r2SCAN+rVV10 run on ClF5Te (101) surface in P1 finished: surface energy per unit area = 0.1 J/m²
HISS run on cesium rubidium zinc phosphide (CsRbZn2P2) in P-3m1, (11-20) facet, 6.1 Å film (remark: doubtful: it includes the strain energy of another functional's geometry) finished: surface energy per unit area = 0.4 J/m²
DFT (r2SCAN) run on Fe-Pd-Sn compound FePd12Sn3 in P4/mmm, (114) facet finished: surface energy per unit area = 1.3 J/m²
DFT-PBEsol run on AuAlS2 in P2/c, (010) surface, 7.1 Å film finished: surface energy per unit area = 0.3 J/m²
DFT-PBEsol run on scandium indium nitride (ScInN2) in P3m1, (11-20) facet, 5.3 Å film finished: surface energy per unit area = 1.6 J/m²
DFT (r2SCAN) run on zirconium nitride (Zr4N) in P-3m1, (01-13) facet finished: surface energy per unit area = 1.8 J/m²
DFT (r2SCAN) run on V-Mn-Fe compound V4MnFe3 in P4/mmm, (203) facet finished: surface energy per unit area = 2.7 J/m²
DFT (r2SCAN) run on calcium scandium oxide (Ca9Sc2O12) in C2/m, (10-1) facet finished: surface energy per unit area = 0.8 J/m²